Simulation summary

KPdO$_{6}$Br in P312, No. 149 / PBEsol / calculated smallest direct gap 1.465 eV
Na$_{3}$MnRh$_{3}$S$_{8}$ in R$\bar{3}$m, No. 166 / r2SCAN / quadrupole coupling size (Mn) 14.2 MHz / highest NQR line (Mn) 4.26 MHz / field gradient Vzz (Rh) -2.83 ×10²¹ V/m² / field gradient's asymmetry (Rh) 0.82
Sc$_{3}$Co in Immm, No. 71 / r2SCAN / magnetisation 0.019 T / spin polarisation at Fermi level 15 %
Pb$_{2}$Ge$_{3}$HgTe$_{6}$ in C2/m, No. 12 / PBEsol / volume 28.4 Å³/atom
Fe4CoAl in P4/mmm / r2SCAN / magnetisation 1.97 T / spin polarisation at Fermi level -47 %
B2Al4P3As3 in P3m1 / r2SCAN / volume 18.7 Å³/atom
Ta$_{7}$(P$_{2}$O$_{7}$)$_{8}$ in P$\bar{1}$, No. 2 / r2SCAN / states at Fermi level with spin-orbit coupling 0.10 per eV per atom / cohesive energy with spin-orbit coupling 5.85 eV/atom
vertical ZrNCl/W$_{0.75}$Mo$_{0.25}$Te$_{2}$ heterostructure of monolayers / r²SCAN+rVV10 (remark: unreliable, as it has next to no gap) / binding energy 14.11 meV/Å² / spacing 3.591 Å / interface dipole -0.102 eV
HoZrSb(103) surface in I4/mmm, No. 139, top layer Sb, then Ho / r²SCAN+rVV10 / work function 3.98 eV
Ba2ZnF6 in P21/c / r2SCAN / formation energy -3.63 eV/atom
cubic Laves phase lanthanum dialuminide / r2SCAN / highest phonon energy 39 meV
Ag2FeTeO6 in R-3 / r²SCAN+U / formation energy -0.88 eV/atom